CaAsN (space group P21/m) by DFT-LDA -> conventional cell volume 105.0 Å³, number of atoms in the cell 6
CuMnVO4 (space group Cmcm) by r²SCANh -> conventional cell volume 320.6 Å³, number of atoms in the cell 28
Mg8Ga (space group I4/mmm) by r2SCAN meta-GGA -> conventional cell volume 385.0 Å³, number of formula units Z 2, volume per atom 21.39 Å³
K3NaSn3Se8 (space group P4/nbm) by MS2 -> conventional cell volume (Z = 2) 928.8 Å³, volume per atom 30.96 Å³
Hf10RuSb5 (space group I422) by r2SCAN meta-GGA -> conventional cell volume (32 atoms) 672.6 Å³
diphosphorus triselenide (space group P2_1/c) by HSE06+D3 -> conventional cell volume 459.4 Å³, number of atoms in the cell 20
ordered Sc0.5In0.5N (space group I4_1/amd) by PET-MAD-S 1.6 (machine-learned potential) -> conventional cell volume 191.1 Å³, number of atoms in the cell 16, volume per atom 11.94 Å³
Na5PO4Te (space group P4/nmm) by MACE-MPA-0+D3(BJ) (machine-learned potential) -> conventional cell volume 403.5 Å³, number of atoms in the cell 22
Al2Ni (space group P-3m1) by GGA-PBE -> conventional cell volume (3 atoms) 41.70 Å³
NiPdSn (space group I4/mmm) by r2SCAN meta-GGA -> conventional cell volume 192.3 Å³, number of formula units Z 4
SrCo2As2 (space group I4/mmm) by GGA-PBEsol -> conventional cell volume 175.5 Å³, number of formula units Z 2
Ag5Cu3 (space group P2/m) by MACE-MPA-0 (machine-learned potential) -> conventional cell volume (8 atoms) 126.7 Å³, volume per atom 15.84 Å³
Pb3SnTe4 (space group P4/mmm) by GGA-PBEsol -> conventional cell volume (8 atoms) 263.2 Å³
TiCo2Al5 (space group I4/mmm) by BEEF-vdW -> conventional cell volume (16 atoms) 221.1 Å³
HfTi2MoSi4 (space group Pmmm) by GGA-PBE -> conventional cell volume (8 atoms) 122.8 Å³
TlHP2O7 (space group P2_1/c) by r²SCAN+rVV10 -> conventional cell volume 556.6 Å³, number of atoms in the cell 44
CaO3 (space group Aea2) by HSE06 hybrid DFT -> conventional cell volume 196.6 Å³, number of formula units Z 4
ZrMn3Ni12 (space group P4/mmm) by r2SCAN meta-GGA -> conventional cell volume (16 atoms) 185.6 Å³
NbIrCuAl (space group F-43m) by r²SCAN-L -> conventional cell volume (Z = 4) 235.9 Å³, volume per atom 14.74 Å³
AlGa4N3O3 (space group Pmm2) by r²SCAN50 -> conventional cell volume 129.2 Å³, number of atoms in the cell 11
NbInSn (space group Cmcm) by r2SCAN meta-GGA -> conventional cell volume (Z = 4) 249.5 Å³
InPb2Bi (space group I4/mmm) by r2SCAN meta-GGA -> conventional cell volume (Z = 2) 245.0 Å³
scandium oxyiodide (space group C2/m) by r²SCAN+D3(BJ) -> conventional cell volume (24 atoms) 535.3 Å³
GaCrTe3 (space group Pnma) by r²SCAN+rVV10 -> conventional cell volume (20 atoms) 591.4 Å³, volume per atom 29.57 Å³